Calculated properties

When CO<sub>5</sub>Ti<sub>4</sub> [C2/m] is calculated with r2SCAN, the volume is 11 Å³/atom. When Ge<sub>2</sub>Hf<sub>3</sub> [P4/mbm] ((001) in-plane biaxial strain of -2.4%) is calculated with PET-OMAD-S (machine-learned potential), the volume is 18 Å³/atom.